When PdNiAs [P6̄2m, #189] is calculated with DFT-PBE, the unit cell volume (Z = 3) is 128.2 Å³.

When Pd₅Co₃ [P4/mmm, #123] is calculated with DFT-PBEsol, the volume of the conventional unit cell (Z = 1) is 105.2 Å³ and the volume per atom is 13.15 Å³.

When ordered Ta₂.₅Nb₂.₅Ge₃ [Cm, #8] is calculated with PET-OMat-S (machine-learned potential), the unit-cell volume is 541.9 Å³, the number of atoms in the cell is 32 and the volume per atom is 16.94 Å³.

We ran r2SCAN+rVV10 on thallium hafnium bromide (Tl₂HfBr₆) [Fm3̄m, #225] and found that its cell volume V (Z = 4) is 1128 Å³.

We ran PET-OMat-S (machine-learned potential) on HoSe [I4/mmm] and found that its unit cell volume is 94.02 Å³, its number of atoms in the cell is 4 and its volume per atom is 23.51 Å³.

When AlAg₄Ca₅ [P4/mmm, #123] is calculated with DFT (r2SCAN), the unit cell volume (Z = 1) is 251.6 Å³.

When wurtzite aluminum phosphide is calculated with DFT-PBEsol, the volume of the conventional unit cell is 81.73 Å³ and the number of formula units Z is 2.

When Mo₂B₉P₁₃ [R3m, #160] is calculated with DFT (r2SCAN), the unit cell volume (hexagonal axes) is 919.4 Å³, the number of formula units Z is 3 and the volume per atom is 12.77 Å³.

When Be₂NiCo [Fm3̄m, #225] is calculated with DFT (r2SCAN), the cell volume V (16 atoms) is 136.5 Å³.

We ran DFT-PBE on Pb₂CGe [R3m, #160] and found that its unit cell volume (hexagonal axes, 12 atoms) is 313.9 Å³.

We ran hybrid DFT (HSE06) on CsRb5Au2C8N8 [P1] and found that its unit cell volume (24 atoms) is 575.3 Å³.

When Sn₃Si₂C [Cm, #8] is calculated with DFT-PBEsol, the unit cell volume is 268.2 Å³ and the number of formula units Z is 2.

When Sc₂SbS₅ [P1̄, #2] is calculated with r2SCAN+rVV10, the unit cell volume is 749.8 Å³, the number of formula units Z is 4 and the volume per atom is 23.43 Å³.

We ran SevenNet-l3i5 (machine-learned potential) on ordered PbS₀.₅Se₀.₅ [R3̄m, #166] and found that its unit cell volume (hexagonal axes) is 343.0 Å³, its number of atoms in the cell is 12 and its volume per atom is 28.58 Å³.

When zinc cyanamide (ZnCN₂) [I4̄2d, #122] is calculated with DFT (r2SCAN), the unit cell volume (32 atoms) is 417.6 Å³ and the volume per atom is 13.05 Å³.

We ran DFT-PBE on Ni₂PtFe [Pmmm, #47] and found that its unit-cell volume (Z = 1) is 49.93 Å³.

When NiHfSi [Pnma, #62] is calculated with DFT (r2SCAN), the unit-cell volume is 173.0 Å³ and the number of atoms in the cell is 12.

When MnNaF₄ [C2/m, #12] is calculated with DFT (r2SCAN), the cell volume V is 154.7 Å³, the number of formula units Z is 2 and the volume per atom is 12.89 Å³.

When GaAlIn₂O₆ [Cm, #8] is calculated with MACE-MPA-0+D3(BJ) (machine-learned potential), the unit-cell volume is 250.6 Å³ and the number of formula units Z is 2.

We ran HSEsol on Zn₂Ni₆C [Fm3̄m, #225] and found that its unit-cell volume (Z = 4) is 367.6 Å³.

We ran DFT-PBEsol on NbScLi₃NaN₄ [Pm, #6] and found that its cell volume V is 111.0 Å³ and its number of formula units Z is 1.

When ordered Hf₀.₂₅Zr₀.₅Ti₀.₂₅ [P6̄m2, #187] is calculated with DFT-PBE, the cell volume (4 atoms) is 87.00 Å³.

We ran DFT (r2SCAN) on BePt₂Sc [Amm2, #38] and found that its volume of the conventional unit cell (Z = 2) is 120.5 Å³ and its volume per atom is 15.06 Å³.

When ordered WS₁.₅Se₀.₅ [Imm2, #44] is calculated with hybrid DFT (HSE06), the unit cell volume is 452.6 Å³, the number of atoms in the cell is 24 and the volume per atom is 18.86 Å³.